DFT results

Q: What does r2SCAN+rVV10 give for Br10 Ce6 Co1 (#2)?
A: The magnetisation is 0.14 T.

Q: What does r²SCAN give for wurtz-kesterite Ag2FeSiS4?
A: The energy of formation is -0.50 eV/atom.

Q: What does GGA-PBEsol give for Au1 Ca2 (#64) (under uniaxial strain of -1% in the [100] direction) (remark: without LO-TO splitting)?
A: The top optical phonon is 176 cm-1.

Q: What does r2SCAN+U shifted to the HSE06 gap give for RbCr2F7 (P2/m)?
A: The refractive index at long wavelengths is 1.48, the electronic permittivity is 2.19, the refractive index at 589 nm is 1.49, the birefringence at long wavelengths is 0.054, the birefringence at 589 nm is 0.057 and the Abbe number is 62.